DFT results

Q: What does DFT-r2SCAN give for rock-salt HfN in Fm-3m?
A: The net magnetic moment is 0.00 μB per formula unit.

Q: What does DFT-r2SCAN give for tetragonal CaPt$_4$Be$_4$ in No. 139?
A: The net magnetic moment is 0.00 μB per formula unit.

Q: What does DFT-PBEsol give for orthorhombic La$_3$Co in No. 62?
A: The net magnetic moment is 0.00 μB per formula unit.

Task: estimate the DFT-r2SCAN result for monoclinic MgBeSnSiN$_4$ in No. 7.
Answer: net magnetic moment 0.00 μB per formula unit

Q: What does DFT-r2SCAN give for hexagonal GaSi$_3$O$_3$N$_3$ in No. 187?
A: The net magnetic moment is 0.00 μB per formula unit.

Task: estimate the DFT-r2SCAN result for monoclinic In$_7$GaO$_{12}$ in No. 15.
Answer: net magnetic moment 0.00 μB per formula unit

Task: estimate the MVS result for NdCd in Pm-3m.
Answer: net magnetic moment 4.01 μB per formula unit

Q: What does DFT-r2SCAN give for orthorhombic YCuTe$_2$ in No. 62?
A: The net magnetic moment is 0.00 μB per formula unit.

Q: What does r2SCAN+rVV10 give for trigonal Ga$_2$SiTe$_5$ in No. 164?
A: The net magnetic moment is 0.00 μB per formula unit.

Task: estimate the r2SCAN+U result for cubic Fe$_3$IrO$_6$ in No. 206 (remark: the magnetic order is undecided).
Answer: net magnetic moment 0.00 μB per formula unit

Q: What does r2SCAN+U give for orthorhombic VF$_3$ (vanadium(III) fluoride) in No. 63?
A: The net magnetic moment is 2.0 μB per formula unit.

Task: estimate the r2SCAN+rVV10 result for hexagonal TiHSe in No. 187.
Answer: net magnetic moment 0.88 μB per formula unit